First-principles data

crystal & symmetry & case & functional & electronic specific-heat coefficient γ [mJ/(mol K²)] & measured \\
\hline
PdNiPt$_2$Zr$_4$ & Pm, no. 6 & biaxial ε$_∥$ = +0.8%, (001) plane & PBEsol+DMFT & 14.520 & - \\
PdZr$_2$H$_2$ & I4/mmm, no. 139 & - & PBEsol+DMFT & 8.290 & - \\
Pt$_3$TiHf & Cmcm, no. 63 & - & PBEsol+DMFT & 6.870 & - \\
PrNiGe & P63/mmc & - & PBEsol+DMFT & 11.010 & - \\
VHfO$_4$ & I4$_1$md, no. 109 & - & PBEsol+DMFT & 62.82 & - \\
InNiCoSb & Pmma, no. 51 & - & PBEsol+DMFT & 21.080 & - \\
SnPtRuSc & I$\bar{4}$m2, no. 119 & - & PBEsol+DMFT & 2.664 & - \\
GdTi2Ir2 & Fmmm & - & PBEsol+DMFT & 12.645 & - \\
Ni3Sb & P63/mmc & at 15 GPa & PBEsol+DMFT & 9.736 & - \\
CrV$_2$B$_6$ & P6/mmm, no. 191 & - & PBEsol+DMFT & 17.145 & - \\
Bi$_2$Ti$_6$O & C2/m, no. 12 & - & PBEsol+DMFT & 24.228 & - \\
VNiO$_4$ & P2/c, no. 13 & under 4.5 GPa & PBEsol+DMFT & 31.302 & - \\
Al$_2$MnGe & - & (001) surface slab, film thickness ~8 Å, plane indexed on the ordered lattice & PBEsol+DMFT & 9.760 & - \\
CuCo4 & I4/m & - & PBEsol+DMFT & 66.85 & - \\
Pt$_7$Ru$_2$ & P$\bar{3}$1m, no. 162 & - & PBEsol+DMFT & 35.811 & - \\
AlNi$_4$ & - & (001) surface slab, thickness ~7 Å, Mo replacing the outermost Al atoms & PBEsol+DMFT & 15.325 & - \\
Sn$_3$In$_5$Ni$_4$ & P$\bar{4}$3m, no. 215 & - & PBEsol+DMFT & 8.09 & - \\
GaTi$_2$Ge$_3$ & Amm2, no. 38 & (001) biaxial strain, ε$_∥$ = +2.4%, ε$_⊥$ = 0 & PBEsol+DMFT & 5.490 & - \\
RuTaGe & P$\bar{6}$m2, no. 187 & - & PBEsol+DMFT & 3.537 & - \\
Nb$_2$CuS$_5$O & P1, no. 1 & - & PBEsol+DMFT & 7.119 & - \\
FeB-type MnB & Pnma & +0.75% uniaxial strain along [010] & PBEsol+DMFT & 22.00 & unstrained MnB (Pnma): Sommerfeld coefficient = 5.48 mJ/(mol K²) \\
yttrium titanium boride YTiB4 & No. 71 & - & PBEsol+DMFT & 3.942 & - \\
W$_2$CrCN$_2$ & C2, no. 5 & under 5 GPa & PBEsol+DMFT & 15.648 & - \\
ThCr2Si2-type SmCo2P2 & - & uniaxial ε_[001] = +1.6%, ε⊥ = 0 & PBEsol+DMFT & 37.185 & - \\